tetragonal Li8BaAg4 (I4/mmm, #139) | r2SCAN meta-GGA | resistivity times mean free path along worst axis 20.9 ×10⁻¹⁶ Ω m²
tetragonal MgTi2Ga2 (P4/mbm, #127) | r2SCAN meta-GGA | resistivity times mean free path along worst axis 56.1 ×10⁻¹⁶ Ω m²
tetragonal SrZn2GeSi (I4mm, #107) | r2SCAN meta-GGA | resistivity times mean free path along worst axis 41.5 ×10⁻¹⁶ Ω m²
monoclinic Au8InGa2 (C2/m, #12) | r2SCAN meta-GGA | resistivity times mean free path along worst axis 16.0 ×10⁻¹⁶ Ω m²
tetragonal Ca2MgZn (P4/mmm, #123) | r2SCAN meta-GGA | resistivity times mean free path along worst axis 13.3 ×10⁻¹⁶ Ω m²
hexagonal Nb3InB2 (P63/mmc, #194) | r2SCAN meta-GGA | resistivity times mean free path along worst axis 38.2 ×10⁻¹⁶ Ω m²
SrAlGe (P63/mmc) | r2SCAN meta-GGA | resistivity times mean free path along worst axis 25.2 ×10⁻¹⁶ Ω m²
orthorhombic SrYZn10 (Pmmm, #47) | r2SCAN meta-GGA | resistivity times mean free path along worst axis 18.0 ×10⁻¹⁶ Ω m²
Hf2CuGe2 (C2/m) | r2SCAN meta-GGA | resistivity times mean free path along worst axis 21.9 ×10⁻¹⁶ Ω m²
orthorhombic YPd7Cu5 (Imm2, #44) | r2SCAN meta-GGA | resistivity times mean free path along worst axis 21.8 ×10⁻¹⁶ Ω m²
monoclinic Ca3Au2Sb2 (C2/m, #12) | r2SCAN+rVV10 | resistivity times mean free path along worst axis 80.1 ×10⁻¹⁶ Ω m²
CaPd6Bi4 (P-6m2) | r2SCAN meta-GGA | resistivity times mean free path along worst axis 20.1 ×10⁻¹⁶ Ω m²
Y4Rh2Pt (R-3m) | r2SCAN meta-GGA | resistivity times mean free path along worst axis 18.3 ×10⁻¹⁶ Ω m²
monoclinic Co7Ni2Ir (C2/m, #12) | r2SCAN meta-GGA | resistivity times mean free path along worst axis 9.99 ×10⁻¹⁶ Ω m² | spin polarisation of current 47 %
orthorhombic YRuZn (Imma, #74) | r2SCAN meta-GGA | resistivity times mean free path along worst axis 14.0 ×10⁻¹⁶ Ω m² | spin polarisation of current -18 %
CaMgBi2 (I4/mmm) | r2SCAN+rVV10 | resistivity times mean free path along worst axis 291 ×10⁻¹⁶ Ω m²